| Formula | Space group | Case | Method | Remark | Result |
|---|---|---|---|---|---|
| SrIn2P2 | P63/mmc | O on the P site, at the allowed chemical potentials that minimize its formation energy | r²SCAN+rVV10 with HSE06 band edges | - | E_form at the VBM (q = -1) 2.61 eV; E_form at the VBM (q = -2) 3.61 eV; E_form at the VBM (q = -3) 4.51 eV |
| Cu2GaAlS4 | I-42m | - | DFT-r2SCAN | signs depend on the cell's orientation | piezoelectric stress constant (e14) -0.09 C m⁻²; piezoelectric stress constant (e36) -0.05 C m⁻² |
| ZnCoF5 | C2/c | - | r²SCAN+U and HSE06 | - | total (electronic + ionic) dielectric constant 12 |
| SrPa2Cl11 | I4/mcm | - | r²SCAN+rVV10 | - | average Sr Bader charge 1.69 e; average Pa Bader charge 2.60 e; average Cl Bader charge -0.63 e |
| Ca3Pt2Sn4 | C2/m | - | DFT-r2SCAN | - | optical dielectric constant (real part, 633 nm) 0.30; ε_2 at 633 nm 13 |
| YSc2AlN | P4/mmm | - | DFT-r2SCAN | - | modulus of rigidity (G) 83.1 GPa; E-modulus 198 GPa; Poisson's ratio (μ) 0.19; D_calc 3.92 g cm⁻³; bulk modulus under hydrostatic loading 106 GPa; universal anisotropy factor A_U 0.07 |
| ZnAlPSe | R3m | electron carriers | HSE06+SOC | - | peak τ-scaled power factor σS²/τ at room temperature 8.5 ×10¹⁰ W/(m K² s); peak τ-scaled power factor σS²/τ at 600 K 28 ×10¹⁰ W/(m K² s); peak τ-scaled power factor σS²/τ at 900 K 63 ×10¹⁰ W/(m K² s) |
| Ti2SnN | P63/mmc | (0001) in-plane biaxial strain of -1% | PET-MAD-S 1.6 (machine-learned potential) | - | strain energy 1.917 meV per atom; average in-plane stress (tensile positive) -2.193 GPa |